First-principles data

We ran DFT (r2SCAN) on the (112) surface of cristobalite-type BPO4 [I-4] (ending in half a plane of O over BP, from the bulk band edges) and found that its E_vac − E_CBM is 3.1 eV.
We ran r²SCAN+rVV10 on an atomically thin sheet of PdSeO₃ [C2/m] (2L) and found that its E_vac − E_CBM is 4.4 eV.
When the (100) surface of Ba2MgSeO6 [Fm-3m] (ending in O over 2 Ba, from the bulk band edges) is calculated with DFT (r2SCAN), the E_vac − E_CBM is 2.1 eV.
When the (001) surface of CaSn2O5 [P-1] (ending in O over O and Ca, from the bulk band edges) is calculated with hybrid DFT (HSE06), the E_vac − E_CBM is 4.5 eV.
When a (110)-oriented surface of ZrNiCuAl [F4̄3m] (4.3-Å-thick slab) is calculated with DFT (r2SCAN), the E_vac − E_CBM is 3.8 eV.
When a (110)-oriented surface of BaNiF₄ [Cmc2₁] (terminated by F over Ni, from the bulk band edges) is calculated with hybrid DFT (HSE06), the E_vac − E_CBM is 1.6 eV.
We ran hybrid DFT (HSE06) on a (112̄0)-oriented surface of ordered GaP₀.₅Sb₀.₅ [P3m1] (8.1-Å-thick slab) and found that its E_vac − E_CBM is 3.6 eV.
When a (101̄)-oriented surface of Sc₂Se₂S [C2/m] (terminated by Sc₂Se₂S over Sc₂Se₂S, from the bulk band edges) is calculated with hybrid DFT (HSE06), the E_vac − E_CBM is 4.3 eV.